Ag2AuAsTe4 (space group P2/m) was studied in r²SCAN+rVV10, where its elastic constant C46 equals 13.0 GPa.
SrZnSi2 (space group Cmcm, No. 63) was studied in r²SCAN, where its elastic constant C11 equals 85.8 GPa, its elastic constant C12 equals 31.5 GPa, its elastic constant C13 equals 44.6 GPa, its elastic constant C22 equals 154 GPa, its elastic constant C23 equals 46.4 GPa and its elastic constant C33 equals 113 GPa.